Computed values

| crystal | space group | method | result |
|---|---|---|---|
| Co<sub>4</sub>W<sub>3</sub>Ta<sub>2</sub> | #164 | PET-OMat-S (machine-learned potential) | unit cell volume 129.8 Å³; number of formula units Z 1; volume per atom 14.43 Å³ |
| Al<sub>3</sub>AgP<sub>2</sub>S<sub>2</sub> | #26 | r2SCAN meta-GGA | unit cell volume (Z = 2) 335.2 Å³ |
| Ba<sub>3</sub>GeO | #221 | r2SCAN meta-GGA | unit cell volume (Z = 1) 154.8 Å³ |
| VTaO<sub>4</sub> | #109 | r2SCAN+U | unit cell volume 266.4 Å³; number of formula units Z 4; volume per atom 11.10 Å³ |
| SrLi<sub>2</sub>GeSe<sub>4</sub> | #121 | r2SCAN meta-GGA | unit cell volume 389.7 Å³; number of formula units Z 2 |
| AgAsSnS<sub>4</sub> | #74 | PET-OMAD-S (machine-learned potential) | unit cell volume (Z = 4) 604.5 Å³ |
| SnMg<sub>3</sub>S<sub>4</sub> | #123 | r2SCAN-L | unit cell volume 155.3 Å³; number of atoms in the cell 8 |
| Mg2CdZnTe4 | R3m | r2SCAN meta-GGA | unit cell volume (hexagonal axes, 24 atoms) 788.0 Å³; volume per atom 32.83 Å³ |
| Hf<sub>2</sub>SiO | #194 | MS2 | unit cell volume (Z = 2) 113.6 Å³ |
| VNbCrO<sub>6</sub> | #7 | r2SCAN+U | unit cell volume (18 atoms) 189.9 Å³; volume per atom 10.55 Å³ |
| Cu<sub>2</sub>BaTe<sub>2</sub> | #139 | r2SCAN+rVV10 | unit cell volume 253.6 Å³; number of formula units Z 2 |
| Pb<sub>3</sub>Sr<sub>2</sub>BaS<sub>6</sub> | #12 | GGA-PBEsol | unit cell volume (Z = 2) 650.8 Å³ |
| Zr<sub>3</sub>N | #167 | GGA-PBEsol | unit cell volume (hexagonal axes, 24 atoms) 424.0 Å³ |
| LiGaMo2O8 | P-1 | r2SCAN meta-GGA | unit cell volume 312.2 Å³; number of formula units Z 2 |
| CoMnC<sub>2</sub>O<sub>6</sub> | #148 | PET-OMat-S (machine-learned potential) | unit cell volume (hexagonal axes) 306.2 Å³; number of formula units Z 3 |
| Mn<sub>5</sub>SiC<sub>2</sub> | #140 | GGA-PBE | unit cell volume (32 atoms) 300.5 Å³ |
| TlMg<sub>3</sub>N | #221 | OFR2 | unit cell volume 81.49 Å³; number of formula units Z 1; volume per atom 16.30 Å³ |
| KMg4As3 | R-3m | GGA-PBE | unit cell volume (hexagonal axes, 24 atoms) 617.3 Å³ |
| Mg6ZnS7 | R-3m | PW91 | unit cell volume (hexagonal axes) 756.2 Å³; number of formula units Z 3 |
| AuY<sub>2</sub>Si<sub>2</sub> | #12 | r2SCAN meta-GGA | unit cell volume 410.4 Å³; number of formula units Z 4 |
| Fe<sub>6</sub>NbGe<sub>6</sub> | #71 | r2SCAN meta-GGA | unit cell volume 354.9 Å³; number of atoms in the cell 26 |
| ScCuS<sub>2</sub> | #12 | r2SCAN meta-GGA | unit cell volume (16 atoms) 302.1 Å³ |
| Fe<sub>3</sub>MnSi<sub>8</sub> | #123 | r2SCAN meta-GGA | unit cell volume 148.7 Å³; number of formula units Z 1; volume per atom 12.39 Å³ |
| GaCu<sub>2</sub>S<sub>3</sub> | #9 | r2SCAN meta-GGA | unit cell volume 436.6 Å³; number of formula units Z 4 |
| Hf2Zr4C4O3 | P21/m | GGA-PBEsol | unit cell volume 316.4 Å³; number of atoms in the cell 26; volume per atom 12.17 Å³ |
| lutetium tantalate | #115 | SevenNet-l3i5 (machine-learned potential) | unit cell volume 66.93 Å³; number of atoms in the cell 6 |
| Sn<sub>4</sub>Co<sub>8</sub>Y<sub>3</sub> | #186 | r2SCAN meta-GGA | unit cell volume (30 atoms) 512.7 Å³ |
| Bi<sub>9</sub>Ba<sub>11</sub>O<sub>30</sub> | #2 | r2SCAN meta-GGA | unit cell volume (Z = 1) 838.0 Å³ |
| Mn<sub>4</sub>HgY<sub>2</sub>Te<sub>4</sub>O<sub>24</sub> | #11 | r2SCAN+U | unit cell volume (Z = 2) 883.4 Å³; volume per atom 12.62 Å³ |
| CoMnB<sub>2</sub> | #31 | SevenNet-0 (machine-learned potential) | unit cell volume 64.15 Å³; number of formula units Z 2 |
| TaNb2Sb | P4/nmm | r2SCAN+rVV10 | unit cell volume 155.8 Å³; number of atoms in the cell 8; volume per atom 19.48 Å³ |
| Mg2Cd8S6TeSe3 | Pm | PET-OMAD-S (machine-learned potential) | unit cell volume 524.8 Å³; number of atoms in the cell 20 |